compound, space group, method, result
cubic CaRu2, Fd-3m, r2SCAN, cell volume V 429.6 Å³; number of formula units Z 8
C7H5As, Pc, HSE06+D3, cell volume V 337.4 Å³; number of formula units Z 2; volume per atom 12.98 Å³
trigonal V2Cu, P-3m1, PET-OMat-S (machine-learned potential), cell volume V 78.16 Å³; number of atoms in the cell 6; volume per atom 13.03 Å³
trigonal CdZn2Te2Se, P3m1, PET-OMat-S+D3(BJ) (machine-learned potential), cell volume V (6 atoms) 170.0 Å³
monoclinic Ga2AlAs3, Cm, HSE06, cell volume V 548.7 Å³; number of atoms in the cell 24
orthorhombic BaPb, Cmcm, MACE-MPA-0 (machine-learned potential), cell volume V 340.7 Å³; number of atoms in the cell 8; volume per atom 42.59 Å³
Pd2Sn3, P-3m1, BEEF-vdW, cell volume V (Z = 1) 113.7 Å³
tetragonal CsTiO2, I-4, r2SCAN+U, cell volume V 311.5 Å³; number of atoms in the cell 16
orthorhombic GePN3, Amm2, PBE, cell volume V (Z = 2) 121.1 Å³
trigonal ZrRh2In2, P-3m1, r2SCAN, cell volume V 97.40 Å³; number of formula units Z 1; volume per atom 19.48 Å³
Ga2NAs, P3m1, PBEsol, cell volume V 67.81 Å³; number of atoms in the cell 4; volume per atom 16.95 Å³
tetragonal PNCl2, P41, rev-vdW-DF2, cell volume V 346.6 Å³; number of formula units Z 4; volume per atom 21.66 Å³
CsLi2SbBr6, R-3, PBEsol, cell volume V (hexagonal axes) 1052 Å³; number of atoms in the cell 30
tetragonal Na7SrMgPd, P4mm, r2SCAN, cell volume V 331.9 Å³; number of atoms in the cell 10; volume per atom 33.19 Å³
Sr4Sn2BiSbP4, I4mm, revPBE, cell volume V 729.1 Å³; number of atoms in the cell 24; volume per atom 30.38 Å³
triclinic TaNb2Ru3Ni3Cu3, P-1, HSE12s, cell volume V 156.8 Å³; number of atoms in the cell 12